Computed values

crystal & space group & method & result \\
\hline
PdRhO$_4$ (palladium rhodium oxide) & P2$_1$/c & DFT-r2SCAN & states at the Fermi level per eV per atom of its element (Pd 4d) 0.063; states at the Fermi level per eV per atom of its element (Rh 4d) 0.33; states at the Fermi level per eV per atom of its element (O 2p) 0.093 \\
SrMg$_3$Au intermetallic & P2$_1$/m & DFT-r2SCAN & states at the Fermi level per eV per atom of its element (Sr 4d) 0.81; states at the Fermi level per eV per atom of its element (Au 5d) 0.040 \\
V5Ga2Ge & I4/mcm & DFT-r2SCAN & states at the Fermi level per eV per atom of its element (V 3d) 0.45; states at the Fermi level per eV per atom of its element (Ga 4s) 0.005; states at the Fermi level per eV per atom of its element (Ga 4p) 0.092; states at the Fermi level per eV per atom of its element (Ge 4s) 0.004; states at the Fermi level per eV per atom of its element (Ge 4p) 0.074 \\
SrMgAg$_4$Al$_2$ intermetallic & R$\bar{3}$m & DFT-r2SCAN & states at the Fermi level per eV per atom of its element (Sr 4d) 0.67; states at the Fermi level per eV per atom of its element (Ag 4d) 0.053; states at the Fermi level per eV per atom of its element (Al 3p) 0.63 \\
La$_7$Sn$_3$C$_2$ (lanthanum tin carbide) & Cmmm & DFT-r2SCAN & states at the Fermi level per eV per atom of its element (La 5d) 0.65; states at the Fermi level per eV per atom of its element (La 4f) 0.077; states at the Fermi level per eV per atom of its element (Sn 5s) 0.024; states at the Fermi level per eV per atom of its element (Sn 5p) 0.30; states at the Fermi level per eV per atom of its element (C 2p) 0.15 \\
Ta2NbGe & Cmcm & DFT-r2SCAN & states at the Fermi level per eV per atom of its element (Ta 5d) 0.56; states at the Fermi level per eV per atom of its element (Nb 4d) 0.52; states at the Fermi level per eV per atom of its element (Ge 4s) 0.008; states at the Fermi level per eV per atom of its element (Ge 4p) 0.060 \\
LaPd$_2$Si (lanthanum palladium silicide) & Cmcm & DFT-r2SCAN & states at the Fermi level per eV per atom of its element (La 5d) 0.84; states at the Fermi level per eV per atom of its element (La 4f) 0.083; states at the Fermi level per eV per atom of its element (Pd 4d) 0.24; states at the Fermi level per eV per atom of its element (Si 3p) 0.58 \\
Hf$_3$FeAl$_3$Si$_2$ (hafnium iron aluminum silicide) & P$\bar{6}$2m & DFT-r2SCAN & states at the Fermi level per eV per atom of its element (Hf 5d) 0.94; states at the Fermi level per eV per atom of its element (Fe 3d) 0.89; states at the Fermi level per eV per atom of its element (Al 3p) 0.17; states at the Fermi level per eV per atom of its element (Si 3p) 0.094 \\
Ca$_3$Au$_2$Si$_3$ (calcium gold silicide) & Cmcm & DFT-r2SCAN & states at the Fermi level per eV per atom of its element (Ca 3d) 0.27; states at the Fermi level per eV per atom of its element (Au 5d) 0.091; states at the Fermi level per eV per atom of its element (Si 3p) 0.46 \\
YRh$_3$Ge$_2$ (yttrium rhodium germanide) & P6$_3$/mmc & DFT-r2SCAN & states at the Fermi level per eV per atom of its element (Y 4d) 0.36; states at the Fermi level per eV per atom of its element (Rh 4d) 0.31; states at the Fermi level per eV per atom of its element (Ge 4s) 0.031; states at the Fermi level per eV per atom of its element (Ge 4p) 0.27 \\
CaHfIr$_2$ intermetallic & P4/mmm & DFT-r2SCAN & states at the Fermi level per eV per atom of its element (Ca 3d) 0.14; states at the Fermi level per eV per atom of its element (Hf 5d) 0.20; states at the Fermi level per eV per atom of its element (Ir 5d) 0.26 \\
Mn$_3$Co$_2$ intermetallic & R$\bar{3}$m & DFT-r2SCAN & states at the Fermi level per eV per atom of its element (Mn 3d) 0.60; states at the Fermi level per eV per atom of its element (Co 3d) 0.45 \\